Calculated properties

At the DFT-r2SCAN level, a (1 0 1) slab of orthorhombic ZnLa6Si2 (#40) shows a surface energy of 0.8 J/m2.
According to DFT-r2SCAN, a (0 0 1) slab of orthorhombic Zn3Pr (#62) has a surface energy of 1.1 J/m2.
At the DFT-r2SCAN level, a (11-21) slab of trigonal PbGe2O6 (#162) shows a surface energy of 1.4 J/m2.
At the r²SCAN+rVV10 level, a (1 1 1) slab of tetragonal Pd6FeTi (#123) shows a surface energy of 2.3 J/m2.